First-principles data

trigonal WMo<sub>2</sub>Se<sub>2</sub>S<sub>4</sub> (space group P3m1) was studied in r2SCAN + SOC (remark: The undoped crystal's own electrons and holes change the coefficient by 10 μV/K or more up to 10¹⁹ per cm³ at 900 K, and the second set's often at heavier doping and lower temperature too. Those values hang on the gap, and on giving electrons and holes the same relaxation time. r2SCAN usually makes a gap too narrow. HSE06 gives these bands a gap of 1.08 eV), where its undoped Seebeck coefficient (600 K) equals -177 μV/K and its undoped Seebeck coefficient (900 K) equals -119 μV/K.

Within r2SCAN + SOC, Ba5Bi2O2 (space group P4/mmm) (remark: The undoped crystal's own electrons and holes change the coefficient by 10 μV/K or more up to 10¹⁸ per cm³ at 300 K, up to 10¹⁹ at 600 K and up to 10¹⁹ at 900 K, and the second set's often at heavier doping and lower temperature too. Those values hang on the gap, and on giving electrons and holes the same relaxation time. r2SCAN usually makes a gap too narrow. HSE06 gives these bands a gap of 0.16 eV) is found to have a undoped Seebeck coefficient (600 K) of 11 μV/K and a undoped Seebeck coefficient (900 K) of 15 μV/K.

Ag6CrSiO8 (space group #141) was studied in r2SCAN + SOC (remark: The undoped crystal's own electrons and holes change the coefficient by 10 μV/K or more up to 10²⁰ per cm³ at 300 K, up to 10²⁰ at 600 K and up to 10²¹ at 900 K, and the second set's often at heavier doping and lower temperature too. Those values, of which some even have their sign reversed, hang on the gap, and on giving electrons and holes the same relaxation time. r2SCAN can close a real gap. HSE06 gives these bands a gap of 0.68 eV), where its undoped Seebeck coefficient (300 K) equals -28 μV/K, its undoped Seebeck coefficient (600 K) equals -44 μV/K and its undoped Seebeck coefficient (900 K) equals -65 μV/K.

SbAsTeSe2 (space group R3m) was studied in r2SCAN + SOC (remark: The undoped crystal's own electrons and holes change the coefficient by 10 μV/K or more up to 10¹⁹ per cm³ at 600 K and up to 10²⁰ at 900 K, and the second set's often at heavier doping and lower temperature too. Those values hang on the gap, and on giving electrons and holes the same relaxation time. r2SCAN usually makes a gap too narrow. HSE06 gives these bands a gap of 0.32 eV), where its undoped Seebeck coefficient (300 K) equals -96 μV/K.

orthorhombic IrS<sub>2</sub> (space group Pnma) was studied in HSE06 + SOC, where its undoped Seebeck coefficient (b, 600 K) equals 319 μV/K and its undoped Seebeck coefficient (b, 900 K) equals 315 μV/K.

orthorhombic Zn<sub>2</sub>GaO<sub>2</sub>N (space group Cmc2<sub>1</sub>) was studied in r2SCAN + SOC, where its undoped Seebeck coefficient (a, 900 K) equals -731 μV/K, its undoped Seebeck coefficient (b, 900 K) equals -742 μV/K and its undoped Seebeck coefficient (c, 900 K) equals -738 μV/K.

SrSn3Se4 (space group Pm) was studied in r2SCAN + SOC (remark: The undoped crystal's own electrons and holes change the coefficient by 10 μV/K or more up to 10¹⁸ per cm³ at 900 K, and the second set's often at heavier doping and lower temperature too. Those values hang on the gap, and on giving electrons and holes the same relaxation time. r2SCAN usually makes a gap too narrow. HSE06 gives these bands a gap of 0.83 eV), where its undoped Seebeck coefficient (600 K) equals -20 μV/K and its undoped Seebeck coefficient (900 K) equals -39 μV/K.

Within HSE06 + SOC, monoclinic Sc<sub>2</sub>GeTe<sub>4</sub> (space group C2/m) is found to have a undoped Seebeck coefficient (third, 300 K) of -429 μV/K, a undoped Seebeck coefficient (third, 600 K) of -454 μV/K and a undoped Seebeck coefficient (third, 900 K) of -382 μV/K.

ZnSnAs2 (space group R3m) was studied in HSE06 + SOC, where its undoped Seebeck coefficient (300 K) equals -36 μV/K, its undoped Seebeck coefficient (600 K) equals -47 μV/K and its undoped Seebeck coefficient (900 K) equals -71 μV/K.

triclinic BaP<sub>8</sub> (space group P-1) was studied in HSE06 + SOC, where its undoped Seebeck coefficient (best conducting, 900 K) equals 152 μV/K and its undoped Seebeck coefficient (third, 900 K) equals -536 μV/K.

Within r2SCAN + SOC, Sr2Cu2O5 (space group Pbam) (remark: The undoped crystal's own electrons and holes change the coefficient by 10 μV/K or more up to 10²¹ per cm³ at 300 K, up to 10²¹ at 600 K and up to 10²¹ at 900 K, and the second set's often at heavier doping and lower temperature too. Those values, of which some even have their sign reversed, hang on the overlap, and on giving electrons and holes the same relaxation time. r2SCAN can close a real gap) is found to have a undoped Seebeck coefficient (c, 300 K) of -34 μV/K, a undoped Seebeck coefficient (c, 600 K) of -47 μV/K and a undoped Seebeck coefficient (c, 900 K) of -54 μV/K.

Within r2SCAN + SOC, trigonal Cu<sub>3</sub>PO<sub>4</sub> (space group P-3m1) (remark: The undoped crystal's own electrons and holes change the coefficient by 10 μV/K or more up to 10¹⁹ per cm³ at 600 K and up to 10²⁰ at 900 K, and the second set's often at heavier doping and lower temperature too. Those values, of which some even have their sign reversed, hang on the gap, and on giving electrons and holes the same relaxation time. r2SCAN usually makes a gap too narrow. HSE06 gives these bands a gap of 1.96 eV) is found to have a undoped Seebeck coefficient (a, 600 K) of -478 μV/K, a undoped Seebeck coefficient (a, 900 K) of -351 μV/K, a undoped Seebeck coefficient (c, 600 K) of -350 μV/K and a undoped Seebeck coefficient (c, 900 K) of -185 μV/K.

Within HSE06 + SOC, orthorhombic CaSn<sub>4</sub>Te<sub>5</sub> (space group Immm) is found to have a undoped Seebeck coefficient (c, 300 K) of 174 μV/K, a undoped Seebeck coefficient (c, 600 K) of 146 μV/K and a undoped Seebeck coefficient (c, 900 K) of 116 μV/K.

Within r2SCAN + SOC, tetragonal BaSr<sub>2</sub>AsN (space group P4/mmm) (remark: The undoped crystal's own electrons and holes change the coefficient by 10 μV/K or more up to 10¹⁹ per cm³ at 300 K, up to 10²⁰ at 600 K and up to 10²⁰ at 900 K, and the second set's often at heavier doping and lower temperature too. Those values, of which some even have their sign reversed, hang on the gap, and on giving electrons and holes the same relaxation time. r2SCAN usually makes a gap too narrow. HSE06 gives these bands a gap of 0.50 eV) is found to have a undoped Seebeck coefficient (300 K) of -70 μV/K, a undoped Seebeck coefficient (600 K) of -54 μV/K and a undoped Seebeck coefficient (900 K) of -39 μV/K.

Within r2SCAN + SOC, monoclinic BiInTe<sub>3</sub> (space group P2<sub>1</sub>/m) (remark: The undoped crystal's own electrons and holes change the coefficient by 10 μV/K or more up to 10¹⁹ per cm³ at 300 K, up to 10²⁰ at 600 K and up to 10²⁰ at 900 K, and the second set's often at heavier doping and lower temperature too. Those values, of which some even have their sign reversed, hang on the gap, and on giving electrons and holes the same relaxation time. r2SCAN usually makes a gap too narrow. HSE06 gives these bands a gap of 0.24 eV) is found to have a undoped Seebeck coefficient (best conducting, 300 K) of -314 μV/K, a undoped Seebeck coefficient (best conducting, 600 K) of -212 μV/K, a undoped Seebeck coefficient (best conducting, 900 K) of -146 μV/K, a undoped Seebeck coefficient (second, 300 K) of 199 μV/K, a undoped Seebeck coefficient (second, 600 K) of 121 μV/K and a undoped Seebeck coefficient (second, 900 K) of 83 μV/K.

Within r2SCAN + SOC, SbSe2 (space group C2/m) (remark: The undoped crystal's own electrons and holes change the coefficient by 10 μV/K or more up to 10¹⁹ per cm³ at 900 K, and the second set's often at heavier doping and lower temperature too. Those values hang on the gap, and on giving electrons and holes the same relaxation time. r2SCAN usually makes a gap too narrow. HSE06 gives these bands a gap of 1.14 eV) is found to have a undoped Seebeck coefficient (best conducting, 600 K) of -506 μV/K, a undoped Seebeck coefficient (best conducting, 900 K) of -398 μV/K, a undoped Seebeck coefficient (second, 600 K) of 246 μV/K, a undoped Seebeck coefficient (second, 900 K) of 214 μV/K, a undoped Seebeck coefficient (third, 600 K) of 52 μV/K and a undoped Seebeck coefficient (third, 900 K) of 59 μV/K.